Q: What does PET-OMAD-S (machine-learned potential) give for orthorhombic CaCl2 (space group Pnnm) (remark: doubtful)?
A: The lowest optical phonon frequency at Γ (imaginary shown as negative) is 11.03 cm⁻¹.

Task: estimate the DFT-PBEsol result for TiCuAg (space group P3m1, No. 156).
Answer: lowest optical phonon frequency at Γ (imaginary shown as negative) 75.09 cm⁻¹, ab-plane electron-phonon resistivity at 300 K 36.13 μΩ-cm, ρ$_{ph}$(300 K) along c 82.74 μΩ-cm, λ 1.158 and electron mean free path at 300 K 2.868 nm

Q: What does DFT-PBEsol give for GaN (+1.6% (11$\bar{2}$0) biaxial strain, out-of-plane dimension fixed)?
A: The lowest optical phonon frequency at Γ (imaginary shown as negative) is 136.4 cm⁻¹, the ⟨ε$_{∞}$⟩ is 6.060 and the mean long-wavelength refractive index is 2.462.
As measured, unstrained GaN (P63mc) has a refractive index of 2.6 (near the band-gap wavelength). As measured, unstrained GaN (hexagonal, P63mc) has an electronic permittivity of 5.35 (298 K).

Task: estimate the DFT-PBEsol result for RuPtAgTi (space group F-43m).
Answer: lowest optical phonon frequency at Γ (imaginary shown as negative) 131.9 cm⁻¹

Task: estimate the DFT-PBEsol result for AlCuTi$_{2}$ (space group P4/mmm, No. 123).
Answer: lowest optical phonon frequency at Γ (imaginary shown as negative) 160.1 cm⁻¹

Q: What does DFT-PBEsol give for ScYAlN3 (space group P3m1)?
A: The lowest optical phonon frequency at Γ (imaginary shown as negative) is 146.6 cm⁻¹, the lattice thermal conductivity (κ$_{xx}$ + κ$_{yy}$ + κ$_{zz}$)/3 at 300 K is 8.178 W m⁻¹ K⁻¹, the lattice thermal conductivity κ$_{⊥}$ (normal to c) at 300 K is 8.450 W m⁻¹ K⁻¹, the κ$_{ph}$ ∥ c at 300 K is 7.634 W m⁻¹ K⁻¹ and the average κ$_{L}$ at 300 K (isotopically pure) is 8.180 W m⁻¹ K⁻¹.

Q: What does PET-OMat-S (machine-learned potential) give for fluorite-type SrF$_{2}$ (-2.4% (001) biaxial strain)?
A: The lowest optical phonon frequency at Γ (imaginary shown as negative) is 215.5 cm⁻¹, the lattice thermal conductivity (κ$_{xx}$ + κ$_{yy}$ + κ$_{zz}$)/3 at 300 K is 8.889 W m⁻¹ K⁻¹, the lattice thermal conductivity κ$_{⊥}$ (normal to c) at 300 K is 8.535 W m⁻¹ K⁻¹, the κ$_{ph}$ ∥ c at 300 K is 9.597 W m⁻¹ K⁻¹ and the average κ$_{L}$ at 300 K (isotopically pure) is 8.902 W m⁻¹ K⁻¹.
In experiments on SrF2 (Fm-3m), the thermal conductivity is 8 W/(m K) (undoped). In experiments on unstrained SrF2 (Fm-3m), the thermal conductivity is 8 W/(m K) (single crystal). In experiments on unstrained SrF2 (cubic, Fm-3m), the thermal conductivity is 8.3 W/(m K) (single crystal, 300 K).

Q: What does CHGNet 0.3.0 (machine-learned potential) give for ordered Ga$_{0.5}$Sc$_{0.5}$N (space group R3m, No. 160) (at the lattice parameters of GaAlN$_{2}$)?
A: The lowest optical phonon frequency at Γ (imaginary shown as negative) is -32.24 cm⁻¹.

Q: What does PET-OMAD-S (machine-learned potential) give for B3 AlP (-0.8% (110) biaxial strain)?
A: The lowest optical phonon frequency at Γ (imaginary shown as negative) is 435.8 cm⁻¹, the lattice thermal conductivity (κ$_{xx}$ + κ$_{yy}$ + κ$_{zz}$)/3 at 300 K is 86.19 W m⁻¹ K⁻¹ and the average κ$_{L}$ at 300 K (isotopically pure) is 86.19 W m⁻¹ K⁻¹.
In experiments on unstrained AlP (sphalerite, F-43m), the thermal conductivity is 92 W/(m K) (300 K).

Task: estimate the MACE-MPA-0 (machine-learned potential) result for TiAgIn2 (space group P3m1).
Answer: lowest optical phonon frequency at Γ (imaginary shown as negative) 27.77 cm⁻¹

Q: What does MACE-MPA-0 (machine-learned potential) give for tetragonal CsO$_{2}$ (at 4 GPa)?
A: The lowest optical phonon frequency at Γ (imaginary shown as negative) is 141.2 cm⁻¹.

Q: What does DFT-PBE give for Al$_{3}$ScLa$_{2}$O$_{9}$ (space group Cmmm, No. 65)?
A: The lowest optical phonon frequency at Γ (imaginary shown as negative) is -227.2 cm⁻¹.